Compound; Space group; Theory; Result
BaGd2ZnO5; Pnma; r2SCAN+D3; Gd spin moment 6.86 μB
Ba₃Ge₂N₂; No. 11; r2SCAN+rVV10; "5p orbital population per Ba atom (occupied states) 5.9; DOS-weighted average of E − E_F over occupied Ba 5p states -13.20 eV; 4s orbital population per Ge atom (occupied states) 1.5; DOS-weighted average of E − E_F over occupied Ge 4s states -7.92 eV; 4p orbital population per Ge atom (occupied states) 2.7; DOS-weighted average of E − E_F over occupied Ge 4p states -2.19 eV"
Sc₂TaNbO₈; No. 71; r2SCAN; enthalpy of formation -3.4 eV per atom
UPtSn; No. 189; r2SCAN; computed SOC-corrected band gap 0.00 eV
ZnPdP; F-43m; SCAN; "density of states within about 0.2 eV of the Fermi energy 0.419 states/eV per atom; average Fermi velocity 7.450 10⁵ m/s"
interface of GaSb₀.₆₂₅As₀.₃₇₅ with GaSb₀.₇₅As₀.₂₅, strained to InP (001); -; HSE06 + spin-orbit coupling; "band offset CBM(GaAs₀.₂₅Sb₀.₇₅) − CBM(GaAs₀.₃₇₅Sb₀.₆₂₅) 0.095 eV; band offset VBM(GaAs₀.₃₇₅Sb₀.₆₂₅) − VBM(GaAs₀.₂₅Sb₀.₇₅) -0.109 eV; computed band gap of GaSb0.625As0.375 0.648 eV; computed band gap of GaSb0.75As0.25 0.634 eV"
CaSn₃(P₂O₇)₂; No. 14; HSE06; computed band gap 3.1 eV
La₂MnGaO₆; No. 14; r2SCAN+U; "5d orbital population per La atom (occupied states) 1.1; occupied La 5d band centre relative to the VBM -3.88 eV; 4f orbital population per La atom (occupied states) 0.2; occupied La 4f band centre relative to the VBM -3.03 eV; 3d orbital population per Mn atom (occupied states) 4.9; occupied Mn 3d band centre relative to the VBM -4.11 eV"
P-3m1 HfTe2(0001) on F-43m AlAs(110); -; r2SCAN+rVV10; "minimum distance across the interface d_min 3.54 Å; interface dipole (ID) 0.02 eV"
Ca2Au3ZnAl4; P-4m2; r2SCAN; "L* (CIELAB colour) 84; colour parameter a* 1; CIELAB b* (+ yellow, − blue) 5; CIE 1976 a,b chroma 5"
K₂PdAt₄; No. 123; r2SCAN+rVV10; enthalpy of formation -0.9 eV per atom
Ag₃Ti₃S₈; No. 166; r2SCAN; "C_abs/V of a small sphere in water (400–700 nm) 18 μm²/μm³; C_abs/V of a small sphere in water (700–1350 nm) 6.5 μm²/μm³"
TiPt₃Al₂; No. 47; r2SCAN; abs(m_spin) on Ti (SOC) 0.33 μB
InB2N3; P-6m2; SCAN+rVV10; density of states within about 0.4 eV of the Fermi energy 0.309 states/eV per atom
La₂Ni₂Cu₃; No. 12; r2SCAN; "Im ε_inter at ħω = 0.5 eV 96; Im ε_inter at ħω = 0.75 eV 61; Im ε_inter at ħω = 1 eV 38; Im ε_inter at ħω = 1.25 eV 27; Im ε_inter at ħω = 1.5 eV 23; Im ε_inter at ħω = 2 eV 17"
KMg4(PO4)3; Pnnm; r2SCAN shifted to the HSE06 gap; "threshold energy for direct absorption of 1 per micrometer 8.08 eV; computed E_onset − E_g 1.08 eV; threshold energy for direct absorption of 10 per micrometer 8.72 eV; absorption coefficient at 589 nm from direct transitions 0.00 per μm; photovoltaic efficiency limit of a 0.5 μm film from direct optical transitions 0.0 %"